We ran r²SCAN on Ir$_{2}$ScSi$_{2}$ (space group No. 129) and found that its formation energy is -1.03 eV per atom.
We ran r2SCAN+rVV10 on PdSbSe$_{3}$ (space group No. 11) and found that its formation energy is -0.25 eV per atom.
We ran r²SCAN on PdRhMg$_{4}$Ge$_{2}$ (space group No. 187) and found that its formation energy is -0.49 eV per atom.
When AuPt$_{5}$Y$_{4}$Ca$_{2}$ (space group No. 139) is calculated with r²SCAN, the formation energy is -1.15 eV per atom.